First-principles data

## CaF2Sr (#166)
PBEsol results
computed energy gap: 0.00 eV

## GaN5O14 (#5)
HSE06 results
computed energy gap: 3.72 eV

## CsO12P4Pr (#14)
r2SCAN0 results
remark: 4f levels left out
computed energy gap: 8.75 eV

## CrS6Tl2Zr2 (#12)
HSE06 results
computed energy gap: 0.92 eV

## CdI4Li2 (#65)
PBEsol results
computed energy gap: 2.04 eV

## Lu2In (P63/mmc), on the lattice of Y2In
PBEsol+U results
computed energy gap: 0.00 eV

## AgAuB2O4 (#5)
LDA results
computed energy gap: 1.81 eV

## S6Sn3Te2Ti (#156), -3% uniaxial strain along [11-20]
mTASK results
computed energy gap: 0.00 eV